crystal & space group & functional & remark & result \\
\hline
Nb-Ni-Sn compound NbNiSn & P6_3/mmc & r2SCAN meta-GGA & - & cell volume (Z = 2) 97.74 Å³; volume per atom 16.29 Å³ \\
Al1 B1 P2 & R3m & DFT (PBEsol) & - & conventional cell volume (hexagonal axes, Z = 3) 189.7 Å³ \\
Pd-Pb compound PdPb2 & I4/mcm & PET-OMat-S (machine-learned potential) & - & unit cell volume (Z = 4) 293.9 Å³ \\
Br2 Cl3 Cs2 I1 Pb2 & Pmm2 & DFT-LDA & - & conventional cell volume 372.1 Å³; number of formula units Z 1; volume per atom 37.21 Å³ \\
ordered In0.5Ga0.5SnO3 & R3 & SevenNet-0 (machine-learned potential) & - & unit-cell volume (hexagonal axes, 30 atoms) 392.0 Å³ \\
sodium lanthanum uranium sulfide (Na3LaU2S6) & C2/m & r2SCAN meta-GGA & - & cell volume 590.4 Å³; number of formula units Z 2 \\
ordered Mg0.75Cd0.25CuO2 & Amm2 & DFT (PBE) & - & cell volume (32 atoms) 380.2 Å³ \\
calcium tin lead telluride (Ca2Sn3PbTe6) & C2 & r2SCAN meta-GGA & - & unit cell volume (24 atoms) 794.3 Å³; volume per atom 33.09 Å³ \\
RuPd2NiSi4 & Pm & DFT (PBEsol) & - & volume of the conventional unit cell (8 atoms) 108.0 Å³ \\
Cd4 Pb1 Se2 Te3 & I-4m2 & r2SCAN meta-GGA & - & cell volume (20 atoms) 695.9 Å³ \\
lithium cobalt silicide (LiCo2Si) & Fm-3m & HSE06 hybrid DFT & - & cell volume V 155.8 Å³; number of atoms in the cell 16; volume per atom 9.737 Å³ \\
Ag1 Cu1 In2 S8 Sb2 & Imm2 & PET-OMat-S (machine-learned potential) & - & conventional cell volume 637.4 Å³; number of atoms in the cell 28; volume per atom 22.76 Å³ \\
L12 AuCu3 & Pm-3m & r2SCAN meta-GGA & - & volume of the conventional unit cell 52.24 Å³; number of formula units Z 1 \\
potassium aluminum silicide (KAlSi) & P-6m2 & r2SCAN meta-GGA & doubtful: two programs disagree under PBEsol & unit cell volume 85.09 Å³; number of atoms in the cell 3; volume per atom 28.36 Å³ \\
lutetium manganese silicide (LuMn2Si2) & I4/mmm & r2SCAN meta-GGA & - & cell volume 152.3 Å³; number of formula units Z 2 \\
palladium zirconium fluoride (PdZrF8) & P4/mmm & r2SCAN+rVV10 & - & volume of the conventional unit cell (Z = 1) 127.2 Å³ \\
ordered Hf0.5Zr0.5O2 & I-4m2 & r2SCAN meta-GGA & - & unit cell volume (12 atoms) 169.2 Å³; volume per atom 14.10 Å³ \\
Zr-Ni-Cu compound Zr4NiCu & P4/mmm & MACE-MPA-0 (machine-learned potential) & - & conventional cell volume 115.0 Å³; number of formula units Z 1; volume per atom 19.16 Å³ \\
Ta-Nb-Mo compound TaNb2Mo9 & Immm & HSE06 hybrid DFT & - & cell volume 381.6 Å³; number of formula units Z 2 \\
Ca-Y-Ag-Au compound CaY2Ag2Au & I4mm & HSE06 hybrid DFT & - & unit cell volume 584.8 Å³; number of formula units Z 4 \\
gold aluminum telluride (AuAlTe2) & R-3m & r2SCAN meta-GGA & - & cell volume V (hexagonal axes, Z = 3) 356.1 Å³ \\
Co-Ni-Al compound CoNiAl4 & R-3m & PET-OMat-S (machine-learned potential) & - & volume of the unit cell (hexagonal axes) 272.8 Å³; number of atoms in the cell 18; volume per atom 15.16 Å³ \\
Se1 Te1 & Fm-3m & DFT (PBEsol) & - & volume of the conventional unit cell (Z = 4) 208.8 Å³ \\
Al5 N2 P3 & Imm2 & PET-OMat-S (machine-learned potential) & - & volume of the conventional unit cell (20 atoms) 320.2 Å³ \\
mercury zinc selenide (Hg2ZnSe3) & I-4m2 & r2SCAN meta-GGA & - & unit cell volume 326.2 Å³; number of formula units Z 2 \\
Ag-Cu-Sn compound Ag5CuSn2 & Pm & PET-MAD-S 1.6 (machine-learned potential) & - & volume of the unit cell 144.6 Å³; number of formula units Z 1 \\
Na3 S4 Sb1 & I-43m & r2SCAN meta-GGA & - & unit cell volume 369.1 Å³; number of formula units Z 2 \\
Mg-Zn-In compound Mg3Zn2In & P4/mmm & DFT (PBEsol) & - & volume of the conventional unit cell (6 atoms) 114.3 Å³ \\
Cu5Si2Te7 & C2 & r2SCAN+rVV10 & - & unit cell volume (Z = 2) 710.4 Å³; volume per atom 25.37 Å³ \\
As3 Sc4 Se1 & Pm-3m & r2SCAN+rVV10 & - & volume of the unit cell 161.6 Å³; number of atoms in the cell 8; volume per atom 20.20 Å³ \\
lithium silver aluminum selenide (LiAgAl2Se4) & I-42m & BEEF-vdW & - & unit cell volume 393.4 Å³; number of formula units Z 2 \\
Y-Mg-Ru compound Y2Mg2Ru & I4/mmm & r2SCAN+rVV10 & - & unit cell volume (Z = 2) 236.2 Å³; volume per atom 23.62 Å³ \\